First-principles data

Q: What does DFT (r2SCAN) give for Al2NiDy (Cmcm, No. 63)?
A: The hull distance is 0.0 meV per atom, the density of states at the Fermi level is 0.39 per eV per atom, the Sommerfeld constant without mass enhancement is 3.72 mJ/(mol K²) and the density is 6.50 g/cm³.

Task: estimate the DFT (r2SCAN) result for Ga3LiNa (Cmcm, No. 63).
Answer: hull distance 47 meV per atom, cohesive energy E_c 2.48 eV atom⁻¹, density of states at the Fermi level 0.20 per eV per atom, Sommerfeld constant without mass enhancement 2.35 mJ/(mol K²) and density 4.35 g/cm³

Task: estimate the DFT (r2SCAN) result for Al24Pd9Mg4 (P-1, No. 2).
Answer: hull distance 3 meV per atom, cohesive energy E_c 4.02 eV atom⁻¹, density of states at the Fermi level 0.23 per eV per atom, Sommerfeld constant without mass enhancement 20.4 mJ/(mol K²) and density 4.58 g/cm³

Q: What does DFT (r2SCAN) give for Ti13In3 (Amm2)?
A: The hull distance is 53 meV per atom, the cohesive energy E_c is 4.35 eV atom⁻¹, the density of states at the Fermi level is 0.75 per eV per atom, the Sommerfeld constant without mass enhancement is 28.3 mJ/(mol K²) and the density is 5.50 g/cm³.